{"compound": "HfSe2", "space_group": "P-3m1", "method": "phonons at Γ and the response to a field (r²SCAN+rVV10)", "static permittivity, as AMSET was given it": 31.3, "polar phonon's effective energy [meV]": 26}
{"compound": "Cu3TaSe2S2", "space_group": "Cmm2", "system": "temperature: 600, bands: hse06, carriers: holes, doping: 19", "method": "phonons at Γ and the response to a field (r²SCAN)", "static permittivity, as AMSET was given it": 6.5, "polar phonon's effective energy [meV]": 38}
{"compound": "Cu2MgGeTe4", "space_group": "I-42m", "system": "temperature: 600, carriers: electrons, doping: 19", "method": "phonons at Γ and the response to a field (r²SCAN+rVV10)", "static permittivity, as AMSET was given it": 13.9, "polar phonon's effective energy [meV]": 28}
{"compound": "ordered Mg0.5Hg0.5Se", "space_group": "Pmn21", "method": "phonons at Γ and the response to a field (r²SCAN+rVV10)", "static permittivity, as AMSET was given it": 12.6, "polar phonon's effective energy [meV]": 17}
{"compound": "wurtzite AlSb", "system": "temperature: 300, bands: hse06, carriers: holes, doping: 19", "method": "phonons at Γ and the response to a field (r²SCAN)", "static permittivity, as AMSET was given it": 11.4, "polar phonon's effective energy [meV]": 41}
{"compound": "ScInSe2", "space_group": "R-3m", "system": "temperature: 300, bands: hse06, carriers: electrons, doping: 19", "method": "phonons at Γ and the response to a field (r²SCAN+rVV10)", "static permittivity, as AMSET was given it": 40.7, "polar phonon's effective energy [meV]": 19}
{"compound": "Se5S", "space_group": "P2/c", "system": "temperature: 600, bands: hse06, carriers: holes, doping: 19", "method": "phonons at Γ and the response to a field (r²SCAN)", "static permittivity, as AMSET was given it": 7.0, "polar phonon's effective energy [meV]": 13}
{"compound": "KAg3Sn4Ge3Si3As12", "space_group": "R3", "system": "temperature: 300, bands: hse06, carriers: holes, doping: 19", "method": "phonons at Γ and the response to a field (r²SCAN+rVV10)", "static permittivity, as AMSET was given it": 17.9, "polar phonon's effective energy [meV]": 12}